Simulation summary

Within r2SCAN, O2Te (Ima2, no. 46) is found to have an energy above hull (E_hull) of 35 meV/atom, an E_coh per atom of 3.67 eV per atom, a ρ of 5.22 g/cm³ and an E_form (SOC) of -1.003 eV per atom. Experiment gives O2Te (P41212) a cohesive energy of 3.57 eV per atom (heats of formation) and a formation enthalpy of -321.7 kJ/mol (298 K). Experiment gives O2Te (paratellurite, P41212) a density of 6 g/cm³ (293 K). BBaBiSe4 (P21/m, no. 11) was studied in r²SCAN+rVV10, where its energy above hull (E_hull) equals 42 meV/atom, its E_coh per atom equals 4.04 eV per atom, its ρ equals 6.16 g/cm³ and its E_form (SOC) equals -0.871 eV per atom. Within r²SCAN+U, SrFeTi(PO4)3 (R3c) is found to have an energy above hull (E_hull) of 4 meV/atom and a ρ of 3.34 g/cm³. Within r²SCAN+rVV10, GaI6K5 (C2/m, no. 12) is found to have an energy above hull (E_hull) of 39 meV/atom, an E_coh per atom of 2.81 eV per atom, a ρ of 3.41 g/cm³ and an E_form (SOC) of -1.433 eV per atom. Within r2SCAN, GaK2O4Tl (I-4, no. 82) is found to have an energy above hull (E_hull) of 50 meV/atom, an E_coh per atom of 3.81 eV per atom, a ρ of 5.12 g/cm³ and an E_form (SOC) of -1.557 eV per atom. B2Ba2Be2O7 (P-6c2, no. 188) was studied in r2SCAN, where its energy above hull (E_hull) equals 0.0 meV/atom, its E_coh per atom equals 6.37 eV per atom and its ρ equals 4.39 g/cm³. Within r²SCAN+rVV10, PuRb2S6Tm2 (C2/m, no. 12) (remark: 4f levels left out) is found to have an energy above hull (E_hull) of 18 meV/atom, a ρ of 5.00 g/cm³ and a net moment of the non-4f electrons of 0.00 μB per formula unit. Within r²SCAN+rVV10, S2Te (Pbcn, no. 60) is found to have an energy above hull (E_hull) of 83 meV/atom, an E_coh per atom of 2.80 eV per atom, a ρ of 3.71 g/cm³ and an E_form (SOC) of 0.094 eV per atom. Within r²SCAN+rVV10, AuSe3TlU (Cmcm, no. 63) is found to have an energy above hull (E_hull) of 0.0 meV/atom, an E_coh per atom of 4.31 eV per atom, a ρ of 9.17 g/cm³ and an E_form (SOC) of -0.898 eV per atom. Within r²SCAN+rVV10, C15H15NO3 (P21, no. 4) is found to have an energy above hull (E_hull) of 204 meV/atom, an E_coh per atom of 5.00 eV per atom and a ρ of 1.41 g/cm³. AlCa3P3 (Pnma, no. 62) was studied in r2SCAN, where its energy above hull (E_hull) equals 0.0 meV/atom, its E_coh per atom equals 4.13 eV per atom and its ρ equals 2.50 g/cm³. C6H18N4O6 (P21/c, no. 14) was studied in r²SCAN+rVV10, where its energy above hull (E_hull) equals 338 meV/atom, its E_coh per atom equals 4.01 eV per atom and its ρ equals 1.47 g/cm³. Within r²SCAN+rVV10, Bi14Br16Pd (P-1, no. 2) is found to have an energy above hull (E_hull) of 17 meV/atom, an E_coh per atom of 2.62 eV per atom, a ρ of 6.70 g/cm³ and an E_form (SOC) of -0.520 eV per atom. Within r²SCAN+rVV10, Cl12Tl6W (R-3, no. 148) is found to have an energy above hull (E_hull) of 75 meV/atom, an E_coh per atom of 3.12 eV per atom, a ρ of 5.39 g/cm³ and an E_form (SOC) of -1.054 eV per atom. Within r2SCAN, Ca2S6ScU (P21/c, no. 14) is found to have an energy above hull (E_hull) of 26 meV/atom, an E_coh per atom of 5.20 eV per atom, a ρ of 4.00 g/cm³ and an E_form (SOC) of -2.076 eV per atom. SrIn2As2 (P21/m) was studied in r²SCAN+rVV10, where its energy above hull (E_hull) equals 41 meV/atom, its E_coh per atom equals 3.43 eV per atom and its ρ equals 5.61 g/cm³. O3PbRb2 (Pnma, no. 62) was studied in r2SCAN, where its energy above hull (E_hull) equals 0.0 meV/atom, its E_coh per atom equals 3.49 eV per atom, its ρ equals 5.79 g/cm³ and its E_form (SOC) equals -1.315 eV per atom. Experiment gives it a density of 5.84 g/cm³ (single crystal, X-ray density, X-ray diffraction). Br8Cs2PaTl (P2/m, no. 10) was studied in r²SCAN+rVV10, where its energy above hull (E_hull) equals 131 meV/atom, its E_coh per atom equals 3.45 eV per atom, its ρ equals 4.28 g/cm³ and its E_form (SOC) equals -1.557 eV per atom. Ba3Lu4O9 (R3) was studied in r2SCAN, where its energy above hull (E_hull) equals 0.0 meV/atom, its E_coh per atom equals 6.55 eV per atom and its ρ equals 8.07 g/cm³. GaInMg3O6 (R3m, no. 160) was studied in r2SCAN, where its energy above hull (E_hull) equals 52 meV/atom, its E_coh per atom equals 4.97 eV per atom and its ρ equals 4.55 g/cm³. Sr(H2SO4)(HSO4)2 (P-1) was studied in r²SCAN+rVV10, where its energy above hull (E_hull) equals 0.0 meV/atom, its E_coh per atom equals 4.35 eV per atom and its ρ equals 2.71 g/cm³. AlCsTe2 (C2/c, no. 15) was studied in r²SCAN+rVV10, where its energy above hull (E_hull) equals 0.0 meV/atom, its E_coh per atom equals 3.38 eV per atom, its ρ equals 4.31 g/cm³ and its E_form (SOC) equals -0.993 eV per atom. Within r²SCAN+U, Al8Fe3Mg9O48Si12 (P1, no. 1) is found to have an energy above hull (E_hull) of 16 meV/atom and a ρ of 3.76 g/cm³. Within r2SCAN, CaSnP4O12 (C2/c) is found to have an energy above hull (E_hull) of 56 meV/atom, an E_coh per atom of 5.32 eV per atom, a ρ of 2.91 g/cm³ and an E_form (SOC) of -2.370 eV per atom. Within r²SCAN+U, AcNiRuO6 (P312) is found to have an energy above hull (E_hull) of 23 meV/atom, a ρ of 6.76 g/cm³ and an E_form (SOC) of -1.831 eV per atom. Within r2SCAN, BeCs2H4 (Pnma, no. 62) is found to have an energy above hull (E_hull) of 0.0 meV/atom, an E_coh per atom of 2.45 eV per atom and a ρ of 3.42 g/cm³. B6Ba2H4O13 (P21, no. 4) was studied in r2SCAN, where its energy above hull (E_hull) equals 0.0 meV/atom, its E_coh per atom equals 5.94 eV per atom and its ρ equals 3.69 g/cm³. Fe2Sn(PO4)3 (R-3c) was studied in r²SCAN+U, where its energy above hull (E_hull) equals 101 meV/atom, its ρ equals 3.75 g/cm³ and its E_form (SOC) equals -2.133 eV per atom. K2Np2O7 (Imma, no. 74) was studied in r²SCAN+U, where its energy above hull (E_hull) equals 0.0 meV/atom and its ρ equals 6.05 g/cm³. I4PdTl2 (P4/mmm, no. 123) was studied in r²SCAN+rVV10, where its energy above hull (E_hull) equals 35 meV/atom, its E_coh per atom equals 2.63 eV per atom, its ρ equals 6.14 g/cm³ and its E_form (SOC) equals -0.440 eV per atom. Within r2SCAN, F8Ga2Sn (P-3m1, no. 164) is found to have an energy above hull (E_hull) of 131 meV/atom, an E_coh per atom of 4.09 eV per atom, a ρ of 4.33 g/cm³ and an E_form (SOC) of -2.633 eV per atom. BiTiTaO6 (P-31c) was studied in r2SCAN, where its energy above hull (E_hull) equals 21 meV/atom, its E_coh per atom equals 6.26 eV per atom, its ρ equals 7.60 g/cm³ and its E_form (SOC) equals -2.643 eV per atom.